Computed values

We ran DFT (r2SCAN) on tetragonal Ca2MnRh4Ge3 (No. 115) and found that its 4p-projected electron count per Ge site in the occupied bands is 3.0 and its centroid of the occupied Ge 4p PDOS (EF = 0) is -3.62 eV.
When monoclinic C4H4O4 (No. 7) is calculated with r²SCAN+rVV10, the 2p-projected electron count per C site in the occupied bands is 2.4, the C 2p-band center vs. VBM (occupied states) is -4.78 eV, the 1s-projected electron count per H site in the occupied bands is 0.5, the H 1s-band center vs. VBM (occupied states) is -6.02 eV, the 2p-projected electron count per O site in the occupied bands is 4.7 and the O 2p-band center vs. VBM (occupied states) is -3.27 eV.
We ran DFT (r2SCAN) on NiRu3Ga4 (Pmmm) and found that its 4p-projected electron count per Ga site in the occupied bands is 2.1 and its centroid of the occupied Ga 4p PDOS (EF = 0) is -4.18 eV.
We ran DFT (r2SCAN) on orthorhombic La3BS6 (No. 36) and found that its 5d-projected electron count per La site in the occupied bands is 1.7, its 4f-projected electron count per La site in the occupied bands is 0.2, its La 4f-band center vs. VBM (occupied states) is -1.27 eV, its 2p-projected electron count per B site in the occupied bands is 2.2, its 3p-projected electron count per S site in the occupied bands is 4.6 and its S 3p-band center vs. VBM (occupied states) is -1.99 eV.
We ran r²SCAN+rVV10 on Tl3MnHf2Se6 (C2/m) and found that its 6s-projected electron count per Tl site in the occupied bands is 1.8, its centroid of the occupied Tl 6s PDOS (EF = 0) is -6.13 eV, its 6p-projected electron count per Tl site in the occupied bands is 1.1, its 3d-projected electron count per Mn site in the occupied bands is 5.3, its centroid of the occupied Mn 3d PDOS (EF = 0) is -3.95 eV and its 5d-projected electron count per Hf site in the occupied bands is 2.7.
When Bi2CrS4 (C2/m) is calculated with DFT (r2SCAN), the 6s-projected electron count per Bi site in the occupied bands is 1.9, the centroid of the occupied Bi 6s PDOS (EF = 0) is -11.60 eV, the 6p-projected electron count per Bi site in the occupied bands is 2.2, the 3d-projected electron count per Cr site in the occupied bands is 4.7, the centroid of the occupied Cr 3d PDOS (EF = 0) is -2.40 eV and the 3p-projected electron count per S site in the occupied bands is 4.7.
We ran DFT (r2SCAN) on monoclinic Hf5VN6 (No. 12) and found that its 5d-projected electron count per Hf site in the occupied bands is 2.4, its centroid of the occupied Hf 5d PDOS (EF = 0) is -4.92 eV, its 3d-projected electron count per V site in the occupied bands is 3.6, its centroid of the occupied V 3d PDOS (EF = 0) is -2.56 eV, its 2p-projected electron count per N site in the occupied bands is 4.2 and its centroid of the occupied N 2p PDOS (EF = 0) is -5.77 eV.
We ran r²SCAN+rVV10 on monoclinic K5AuBr4 (No. 12) and found that its 3p-projected electron count per K site in the occupied bands is 6.0, its K 3p-band center vs. VBM (occupied states) is -12.43 eV, its 5d-projected electron count per Au site in the occupied bands is 9.9, its Au 5d-band center vs. VBM (occupied states) is -1.04 eV, its 4p-projected electron count per Br site in the occupied bands is 5.8 and its Br 4p-band center vs. VBM (occupied states) is -1.53 eV.
When orthorhombic IrF4 (No. 64) is calculated with r²SCAN+rVV10, the 5d-projected electron count per Ir site in the occupied bands is 6.5, the Ir 5d-band center vs. VBM (occupied states) is -3.51 eV, the 2p-projected electron count per F site in the occupied bands is 5.5 and the F 2p-band center vs. VBM (occupied states) is -5.01 eV.
When orthorhombic Ba2OBr2 (No. 72) is calculated with r²SCAN+rVV10, the 5p-projected electron count per Ba site in the occupied bands is 6.0, the Ba 5p-band center vs. VBM (occupied states) is -10.91 eV, the 2p-projected electron count per O site in the occupied bands is 5.5, the O 2p-band center vs. VBM (occupied states) is -0.32 eV, the 4p-projected electron count per Br site in the occupied bands is 5.8 and the Br 4p-band center vs. VBM (occupied states) is -2.03 eV.
We ran DFT (r2SCAN) on manganoquadratite (AgMnAsS3) and found that its 4d-projected electron count per Ag site in the occupied bands is 9.9, its Ag 4d-band center vs. VBM (occupied states) is -3.25 eV, its 3d-projected electron count per Mn site in the occupied bands is 5.3, its Mn 3d-band center vs. VBM (occupied states) is -2.97 eV, its 4s-projected electron count per As site in the occupied bands is 1.8 and its As 4s-band center vs. VBM (occupied states) is -10.83 eV.
When trigonal Cs3Rb2NaAs2 (No. 156) is calculated with r²SCAN+rVV10, the 4p-projected electron count per As site in the occupied bands is 4.7 and the As 4p-band center vs. VBM (occupied states) is -0.43 eV.
When Na2SnIr2S6 (C2/m) is calculated with DFT (r2SCAN), the 5s-projected electron count per Sn site in the occupied bands is 1.3, the Sn 5s-band center vs. VBM (occupied states) is -7.33 eV, the 5p-projected electron count per Sn site in the occupied bands is 1.9, the 5d-projected electron count per Ir site in the occupied bands is 7.6, the Ir 5d-band center vs. VBM (occupied states) is -2.39 eV and the 3p-projected electron count per S site in the occupied bands is 4.6.
We ran DFT (r2SCAN) on orthorhombic La3Rh2Pd2Ge4 (No. 71) and found that its 4d-projected electron count per Pd site in the occupied bands is 9.2, its centroid of the occupied Pd 4d PDOS (EF = 0) is -3.54 eV, its 4s-projected electron count per Ge site in the occupied bands is 1.4, its centroid of the occupied Ge 4s PDOS (EF = 0) is -8.90 eV, its 4p-projected electron count per Ge site in the occupied bands is 2.8 and its centroid of the occupied Ge 4p PDOS (EF = 0) is -2.89 eV.
When Ir3PtGa4 (P4/mmm) is calculated with DFT (r2SCAN), the 4p-projected electron count per Ga site in the occupied bands is 2.1 and the centroid of the occupied Ga 4p PDOS (EF = 0) is -5.31 eV.
We ran r²SCAN+rVV10 on MoO3-II (No. 11) and found that its 4d-projected electron count per Mo site in the occupied bands is 3.4, its Mo 4d-band center vs. VBM (occupied states) is -4.15 eV, its 2p-projected electron count per O site in the occupied bands is 4.7 and its O 2p-band center vs. VBM (occupied states) is -2.57 eV.
When tetragonal Zr2Ni2Pd (No. 127) is calculated with DFT (r2SCAN), the 4d-projected electron count per Zr site in the occupied bands is 3.1, the centroid of the occupied Zr 4d PDOS (EF = 0) is -2.49 eV, the 3d-projected electron count per Ni site in the occupied bands is 8.8, the centroid of the occupied Ni 3d PDOS (EF = 0) is -2.30 eV, the 4d-projected electron count per Pd site in the occupied bands is 9.2 and the centroid of the occupied Pd 4d PDOS (EF = 0) is -3.24 eV.
When wurtzite BeS is calculated with DFT (r2SCAN), the 3p-projected electron count per S site in the occupied bands is 4.5 and the S 3p-band center vs. VBM (occupied states) is -2.81 eV.
We ran r²SCAN+rVV10 on triclinic C16H15F3N2S (No. 2) and found that its 2p-projected electron count per C site in the occupied bands is 2.7, its C 2p-band center vs. VBM (occupied states) is -4.99 eV, its 1s-projected electron count per H site in the occupied bands is 0.7, its H 1s-band center vs. VBM (occupied states) is -5.85 eV, its 2p-projected electron count per N site in the occupied bands is 3.7 and its N 2p-band center vs. VBM (occupied states) is -5.89 eV.
We ran DFT (r2SCAN) on cubic Co2Zn3Si (No. 227) and found that its 3d-projected electron count per Co site in the occupied bands is 8.2, its centroid of the occupied Co 3d PDOS (EF = 0) is -2.01 eV, its 3d-projected electron count per Zn site in the occupied bands is 10, its centroid of the occupied Zn 3d PDOS (EF = 0) is -7.64 eV, its 3p-projected electron count per Si site in the occupied bands is 3.3 and its centroid of the occupied Si 3p PDOS (EF = 0) is -4.96 eV.
We ran DFT (r2SCAN) on tetragonal HfSiSe (No. 129) and found that its 5d-projected electron count per Hf site in the occupied bands is 3.0, its 3p-projected electron count per Si site in the occupied bands is 2.9, its 4p-projected electron count per Se site in the occupied bands is 4.5 and its centroid of the occupied Se 4p PDOS (EF = 0) is -3.87 eV.
When hexagonal BaPt3AuGa (No. 187) is calculated with DFT (r2SCAN), the 5p-projected electron count per Ba site in the occupied bands is 6.0, the centroid of the occupied Ba 5p PDOS (EF = 0) is -13.35 eV, the 5d-projected electron count per Pt site in the occupied bands is 9.1, the centroid of the occupied Pt 5d PDOS (EF = 0) is -2.99 eV, the 5d-projected electron count per Au site in the occupied bands is 9.6 and the centroid of the occupied Au 5d PDOS (EF = 0) is -4.65 eV.
When tetragonal NbFeNi14 (No. 123) is calculated with DFT (r2SCAN), the 4d-projected electron count per Nb site in the occupied bands is 4.5, the centroid of the occupied Nb 4d PDOS (EF = 0) is -3.62 eV, the 3d-projected electron count per Fe site in the occupied bands is 6.5, the centroid of the occupied Fe 3d PDOS (EF = 0) is -3.76 eV, the 3d-projected electron count per Ni site in the occupied bands is 8.8 and the centroid of the occupied Ni 3d PDOS (EF = 0) is -2.27 eV.
We ran r²SCAN+rVV10 on tetragonal Ag2MgAsSe4 (No. 82) and found that its 4d-projected electron count per Ag site in the occupied bands is 9.8, its centroid of the occupied Ag 4d PDOS (EF = 0) is -3.90 eV, its 4s-projected electron count per As site in the occupied bands is 1.8, its centroid of the occupied As 4s PDOS (EF = 0) is -11.75 eV, its 4p-projected electron count per As site in the occupied bands is 2.7 and its 4p-projected electron count per Se site in the occupied bands is 4.8.